Computed values

| crystal | space group | case | method | remark | result |
|---|---|---|---|---|---|
| Au2RhSr3 | Pnma | - | DFT (r2SCAN) | - | ħω_p 1.92 eV; root-mean-square Fermi velocity 2.47 ×10⁵ m/s; product of electrical resistivity ρ and carrier mean free path λ 37.0 ×10⁻¹⁶ Ω m²; minimum plasma frequency 1.73 eV; maximum Drude plasma frequency 2.17 eV; resistivity × MFP along the best axis 29.6 ×10⁻¹⁶ Ω m² |
| Ga2MgTe4 | P-42m | at 300 K | r²SCAN+rVV10 | - | intragrain lattice thermal conductivity along a for a grain size of 100 nm 4.2 W m⁻¹ K⁻¹; b-axis κ_ph within one 100 nm crystallite 4.2 W m⁻¹ K⁻¹; c-axis lattice thermal conductivity of a single 100 nm grain 1.9 W m⁻¹ K⁻¹ |
| Rb2PtI4Br2 | I4/mmm | - | r²SCAN+rVV10 | - | number of electrons in occupied 4p states per Br atom 5.4; centre of gravity of the occupied Br 4p states with respect to the top of the valence band -2.28 eV |
| RuZr4Hf | C2/m | - | DFT (r2SCAN) | - | magnitude of e²qQ/h at the Ru site 68.3 MHz; highest zero-field quadrupole resonance frequency of the Ru nuclei 20.4 MHz |
| Gd2RuO5 | Pnma | double counting: following, bands: pbesol, kelvin: 600 | PBEsol+DMFT at 600 K | - | fractional character of one magnetic ion type at the poorer band-gap edge from DMFT 0.00 % |
| ZnIn2HfN4 | Pmn21 | (230) surface | r²SCAN+rVV10 | - | surface energy per unit area 1.67 J m⁻² |
| Be4GeTe5 | P3m1 | - | hybrid DFT (HSE06) | - | calculated min. direct gap 1.98 eV |
| NiCo2W | I4/mmm | - | DFT (r2SCAN) | The state that began with all its spins parallel has moments of quite other sizes, and lies 18 meV per spin above this order in r2SCAN, which is far less than in the model. So its spins don't follow the model, and none of these values can be relied on | ⟨μ_spin(Co)⟩ including induced moments 0.96 μB |
| Mn3P2O8 | P21/c | - | r²SCAN+U | - | ratio of bulk modulus to shear modulus 2.47; speed of sound (longitudinal) 6.07 km s⁻¹; shear-wave speed c_s 3.12 km s⁻¹; mean sound speed 3.49 km s⁻¹; Θ_D 453 K; amorphous limit of the lattice thermal conductivity 1.3 W m⁻¹ K⁻¹ |
| K6MgO4 | P63mc | - | DFT (r2SCAN) | - | K RMS displacement per axis at 0 K 0.060 Å; Mg RMS displacement per axis at 0 K 0.052 Å; O RMS displacement per axis at 0 K 0.067 Å |
| NiSiF6 | R-3 | - | r²SCAN+U | - | electron effective mass in the ab plane 13 m_e; conduction-band effective mass along c 7.5 m_e |
| Ba4OCl6 | P63mc | hole carriers | HSE06 + spin-orbit coupling | The holes are so heavy that they may hop rather than move in bands, which the calculation assumes | thermopower S with 1e+18 carriers/cm³ at 600 K 789 μV K⁻¹; thermopower S with 1e+19 carriers/cm³ at 600 K 591 μV K⁻¹; thermopower S with 1e+20 carriers/cm³ at 600 K 392 μV K⁻¹; thermopower S with 1e+21 carriers/cm³ at 600 K 192 μV K⁻¹ |
| AlCaSiH | P3m1 | - | DFT (r2SCAN) | - | distance to the convex hull 5 meV per atom; cohesive energy of the solid 3.64 eV atom⁻¹; density ρ 2.29 g/cm³ |
| Mn2TiScGe2 | P-62m | double counting: fixed, bands: r2scan, kelvin: 600 | r²SCAN+DMFT at 600 K with a fixed double counting, paramagnetic | - | band gap of the paramagnetic state from DMFT 0.0 eV; local magnetic moment at long times in dynamical mean-field theory 2.11 μB; instantaneous on-site magnetic moment m_inst (DMFT) 2.77 μB |
| Ag4Bi3InS8 | R-3m | - | DFT (r2SCAN) | - | ratio of bulk modulus to shear modulus 4.66; speed of sound (longitudinal) 3.57 km s⁻¹; shear-wave speed c_s 1.46 km s⁻¹; mean sound speed 1.65 km s⁻¹; Θ_D 176 K; amorphous limit of the lattice thermal conductivity 0.46 W m⁻¹ K⁻¹ |
| Ni5O8 | C2/m | - | r²SCAN+U | - | pressure coefficient of the highest-frequency mode 3.6 cm-1/GPa; Grüneisen parameter of the highest-frequency mode 0.82; minimum of −∂ln ω_i/∂ln V over modes with ω_i ≥ 50 cm-1 0.37; modulus of volume elasticity 158 GPa |
| Li2Be2PBi | P4mm | - | PET-OMAD-S (machine-learned potential) | - | V/N 15.8 Å^3/atom |
| Y12Cu5Bi | Immm | - | DFT (r2SCAN) | - | V/N 26.3 Å^3/atom |
| ReTi2B2 | P4/mbm | - | DFT (r2SCAN) | - | ⟨V_Bader⟩(Ti) 8.4 Å^3; ⟨V_Bader⟩(Re) 17.7 Å^3; ⟨V_Bader⟩(B) 10.5 Å^3 |
| Pt2WTiSi2 | P21/m | - | PET-OMat-S (machine-learned potential) | - | B_0 213 GPa |
| Ga2CaBa2P4 | C2/m | - | r²SCAN + spin-orbit coupling | The undoped crystal's own electrons and holes change the coefficient by 10 μV/K or more up to 10¹⁹ per cm³ at 600 K and up to 10²⁰ at 900 K, and the second set's often at heavier doping and lower temperature too. Those values, of which some even have their sign reversed, hang on the gap, and on giving electrons and holes the same relaxation time. r2SCAN usually makes a gap too narrow. HSE06 gives these bands a gap of 0.86 eV | undoped Seebeck coefficient α at room temperature (scattering rate ∝ DOS) -782 μV K⁻¹; undoped Seebeck coefficient α at 600 K (scattering rate ∝ DOS) -409 μV K⁻¹; undoped Seebeck coefficient α at 900 K (scattering rate ∝ DOS) -296 μV K⁻¹ |
| Ba2SiTe4 | P21/m | holes | r²SCAN + spin-orbit coupling | - | thermopower S with 1e+18 carriers/cm³ at 600 K 555 μV K⁻¹; thermopower S with 1e+19 carriers/cm³ at 600 K 359 μV K⁻¹; thermopower S with 1e+20 carriers/cm³ at 600 K 179 μV K⁻¹; thermopower S with 1e+21 carriers/cm³ at 600 K 56 μV K⁻¹ |
| AcPbO2Br | I4mm | - | r²SCAN+rVV10 | - | electron DOS effective mass 0.72 m_e; effective density of states in the conduction band at room temperature 1.5e+19 per cm³; energy separation to the next conduction band 1.91 eV; hole eff. mass 1.8 m_e; hole DOS mass m_dh 4.7 m_e; N_v at room temperature 2.5e+20 per cm³ |
| Au3Lu2Ca | P4/mmm | - | DFT-PBEsol | - | N(E) within ~0.2 eV of E_F 0.584 states/eV per atom; VRH shear modulus G 26.09 GPa; E_Hill 70.78 GPa; elastic stiffness constant C11 99.08 GPa; elastic stiffness constant C12 75.99 GPa; elastic stiffness constant C13 66.95 GPa |
| Ru2Pr3Ge2 | Pbcm | - | DFT (r2SCAN) | - | Ru–Ge nearest-neighbor distance 2.56 Å; Pr–Ru nearest-neighbor distance 2.88 Å |
| Y6SnS4 | Cmcm | - | DFT (r2SCAN) | - | ħω_p 2.22 eV; root-mean-square Fermi velocity 3.47 ×10⁵ m/s; product of electrical resistivity ρ and carrier mean free path λ 38.7 ×10⁻¹⁶ Ω m²; minimum plasma frequency 1.74 eV; maximum Drude plasma frequency 2.46 eV; resistivity × MFP along the best axis 30.1 ×10⁻¹⁶ Ω m² |
| Sc6NS5 | C2/m | - | DFT (r2SCAN) | - | imaginary part of the dielectric constant due to interband transitions at 3 eV 1.6; imaginary part of the dielectric constant due to interband transitions at 5 eV 6.4 |
| AlZnB | P3m1 | - | DFT (r2SCAN) | - | average QTAIM charge of Zn -0.46 e; average QTAIM charge of Al 1.56 e; average QTAIM charge of B -1.10 e |
| V4ZnS8 | F-43m | - | DFT (r2SCAN) | - | depth of the other spin channel's band edge below the valence band maximum 0.05 eV; conduction band edge splitting ΔE_c between spin channels 0.19 eV |
| θ-Al2O3 | C2/m | H interstitial | hybrid DFT (HSE06) | - | (+1/-1) CTL above the VBM 4.35 eV; (+1/-1) CTL below the CBM 2.23 eV |
| Na3Mg2PaTe6 | C2/m | - | r²SCAN+rVV10 shifted to the HSE06 gap | - | calculated offset of the absorption onset above the band gap 0.29 eV; threshold energy for direct absorption of 10 per micrometer 2.48 eV; α_direct at λ = 589 nm 0.00 per μm; theoretical maximum power conversion efficiency of a 0.5 μm thick solar cell from direct absorption 13.7 % |
| Co8Ge | I4/mmm | - | PET-OMat-S (machine-learned potential) | without LO-TO splitting | highest optical phonon frequency at Γ 259 cm-1 |